Computed values

Mo3WTe4Se4 (Pm, no. 6) by HSE06+D3 => avg. distance from Te to its 3 NNs 2.695 Å